Calculations on PtCu<sub>2</sub> (space group P-3m1, #164) with PET-OMat-S (machine-learned potential) yield a cell volume of 80.00 Å³ and a number of atoms in the cell of 6.
With DFT (r2SCAN), we obtain for LuScO<sub>3</sub> (lutetium scandium oxide) (space group R3m, #160) a cell volume (hexagonal axes, 15 atoms) of 198.5 Å³.
With r2SCAN0, we obtain for CaZn<sub>2</sub>N<sub>2</sub> (space group P-3m1, #164) a cell volume (Z = 1) of 60.70 Å³.
With rVV10, we obtain for Mo<sub>4</sub>ZrSTe<sub>9</sub> (space group Cm, #8) a cell volume (30 atoms) of 801.5 Å³ and a volume per atom of 26.72 Å³.
With r2SCAN+rVV10, we obtain for BiI<sub>3</sub> (bismuth(III) iodide) (space group Cmcm, #63) a cell volume of 638.9 Å³ and a number of atoms in the cell of 16.
Calculations on Sc2Se3 (space group P21/m) with PET-OMat-S (machine-learned potential) yield a cell volume (Z = 2) of 251.0 Å³ and a volume per atom of 25.10 Å³.
With WC, we obtain for BaAu<sub>2</sub>PbTe<sub>4</sub> (space group I222, #23) (remark: doubtful: it relaxed to a cell whose proportions differ from the given one's by over 8%) a cell volume (16 atoms) of 519.1 Å³.
With r2SCAN+rVV10, we obtain for Na<sub>2</sub>CdSnS<sub>4</sub> (space group I-42m, #121) a cell volume (16 atoms) of 350.9 Å³.
With DFT (r2SCAN), we obtain for KTaF6 (space group P-31c) a cell volume (16 atoms) of 337.6 Å³.
With LAK, we obtain for antiperovskite Sr<sub>3</sub>PbO (space group Pm-3m, #221) a cell volume of 143.4 Å³, a number of atoms in the cell of 5 and a volume per atom of 28.67 Å³.
Calculations on HfNbB<sub>4</sub> (space group Immm, #71) with DFT (PBEsol) yield a cell volume (Z = 2) of 112.8 Å³ and a volume per atom of 9.401 Å³.
Calculations on alpha-cristobalite SiO2 (space group P41212) with DFT-LDA yield a cell volume of 166.1 Å³ and a number of atoms in the cell of 12.
With PBEsol0, we obtain for ZnO (zinc monoxide) (space group F-43m, #216) a cell volume (Z = 4) of 92.37 Å³ and a volume per atom of 11.55 Å³.
Calculations on CaMgSe2 (space group P4/mmm) with DFT (PBEsol) yield a cell volume of 92.05 Å³ and a number of formula units Z of 1.
Calculations on HfSi<sub>2</sub>O<sub>3</sub>N<sub>2</sub> (space group Cm, #8) with DFT (r2SCAN) yield a cell volume (32 atoms) of 404.8 Å³ and a volume per atom of 12.65 Å³.
Calculations on YCu2ScO4 (space group R-3m) with optB86b-vdW yield a cell volume (hexagonal axes) of 338.2 Å³ and a number of atoms in the cell of 24.
Calculations on ScMgIr<sub>2</sub> (space group P4/mmm, #123) with DFT (r2SCAN) yield a cell volume of 62.48 Å³, a number of atoms in the cell of 4 and a volume per atom of 15.62 Å³.
With r2SCAN+U, we obtain for Mn3WO6 (space group R3) a cell volume (hexagonal axes) of 345.6 Å³, a number of formula units Z of 3 and a volume per atom of 11.52 Å³.
With PET-OMAD-S+D3(BJ) (machine-learned potential), we obtain for AgI (space group Fm-3m) a cell volume of 204.3 Å³ and a number of formula units Z of 4.
Calculations on Sn<sub>3</sub>As<sub>2</sub>Se<sub>3</sub>Te<sub>3</sub> (space group C2/m, #12) with MACE-MPA-0 (machine-learned potential) yield a cell volume (22 atoms) of 620.2 Å³ and a volume per atom of 28.19 Å³.
With PET-OMAD-S (machine-learned potential), we obtain for Cd<sub>5</sub>S<sub>3</sub>Se<sub>2</sub> (space group Cm, #8) a cell volume of 520.6 Å³ and a number of formula units Z of 2.
With DFT (r2SCAN), we obtain for YTi2Mn3 (space group P4/mmm) (remark: doubtful) a cell volume (6 atoms) of 107.1 Å³ and a volume per atom of 17.85 Å³.
Calculations on Sc2Sb2S3Te3 (space group Pm) with r2SCAN+D3(BJ) yield a cell volume of 273.7 Å³ and a number of formula units Z of 1.
Calculations on V<sub>2</sub>WI<sub>12</sub> (space group C2/m, #12) with r2SCAN+U+rVV10 yield a cell volume (Z = 2) of 1064 Å³ and a volume per atom of 35.45 Å³.